First-principles data

| Compound | Space group | Theory | Result |
|---|---|---|---|
| Sc$_{2}$TaPt$_{3}$ | Immm, no. 71 | r2SCAN+SOC | cell volume (Z = 2) 217.9 Å³ |
| CdHg$_{3}$Te$_{4}$ | R3m, no. 160 | r2SCAN meta-GGA | cell volume (hexagonal axes, 24 atoms) 852.2 Å³ |
| GeTe | Cmcm, no. 63 | SCAN+rVV10 | cell volume 242.6 Å³; number of formula units Z 4 |
| Ta2V2C3 | C2/m | GGA-PBEsol | cell volume (Z = 2) 155.4 Å³ |
| SrZnPdGe2 | I-4m2 | HSE06 hybrid DFT | cell volume 198.9 Å³; number of formula units Z 2 |
| LuSi$_{2}$NbO$_{8}$ | I$\bar{4}$m2, no. 119 | r2SCAN meta-GGA | cell volume 261.0 Å³; number of formula units Z 2 |
| Cd7MgS7Se | R3m | r2SCAN meta-GGA | cell volume (hexagonal axes, 48 atoms) 1225 Å³ |
| Hf$_{2}$VIn | P4/mmm, no. 123 | PET-OMat-S (machine-learned potential) | cell volume 80.05 Å³; number of atoms in the cell 4 |
| LaAuSeTe | R-3m | HSE06 hybrid DFT | cell volume (hexagonal axes, Z = 6) 746.1 Å³ |
| RhGe$_{2}$ | Fm$\bar{3}$m, no. 225 | DFT-LDA | cell volume (Z = 4) 198.0 Å³ |
| MgPtO$_{3}$ | R3c, no. 161 | GGA-PBEsol | cell volume (hexagonal axes, Z = 6) 314.5 Å³ |
| PtAg$_{3}$ | Pm$\bar{3}$m, no. 221 | HSEsol | cell volume (4 atoms) 64.72 Å³ |